Sr<sub>2</sub>MnO<sub>3</sub>S (space group P4/nmm)
functional: r2SCAN
magnetic moment: 0.0 μB per atom

SiSe<sub>15</sub>O<sub>32</sub> (space group Cm)
functional: HSE06+D3
magnetic moment: 0.0 μB per atom

Y<sub>3</sub>VFe<sub>8</sub> (space group R3m)
functional: r2SCAN
magnetic moment: 1.2 μB per atom

hollandite-type KV<sub>4</sub>O<sub>8</sub>
functional: r2SCAN
magnetic moment: 0.4 μB per atom

MnZn<sub>2</sub>CoSe<sub>4</sub> (space group P-42m), +1.5% axial strain in the [001] direction
functional: SCAN
magnetic moment: 1.0 μB per atom

Rb<sub>2</sub>FeF<sub>5</sub> (space group P4/mmm), +3% [001] uniaxial strain, lateral dimensions fixed
functional: PBEsol
magnetic moment: 0.0 μB per atom

SnSbSeSF (space group C2/m)
functional: HSE06+D3
magnetic moment: 0.0 μB per atom

Al<sub>4</sub>Sb<sub>3</sub>As (space group P-43m)
functional: r2SCAN+rVV10
magnetic moment: 0.0 μB per atom

Ba2WF8 (space group C2/m)
functional: r2SCAN+U
magnetic moment: 0.2 μB per atom

WCrIr<sub>6</sub> (space group P4/mmm)
functional: r2SCAN
magnetic moment: 0.3 μB per atom

NaCu<sub>3</sub>Se<sub>2</sub> (space group C2/m)
functional: HSE06
magnetic moment: 0.0 μB per atom

HfMn<sub>2</sub> (space group P6<sub>3</sub>/mmc)
functional: r2SCAN
magnetic moment: 0.0 μB per atom

Sr<sub>2</sub>ScP<sub>2</sub> (space group Ibam)
functional: r2SCAN+rVV10
magnetic moment: 0.0 μB per atom

Sc<sub>4</sub>AgP (space group F-43m)
functional: r2SCAN
magnetic moment: 0.2 μB per atom

EuIr2Ga8 (space group Pbam)
functional: r2SCAN
magnetic moment: 0.0 μB per atom

FeI3 (space group Fd-3m)
functional: r2SCAN+U+rVV10
magnetic moment: 0.0 μB per atom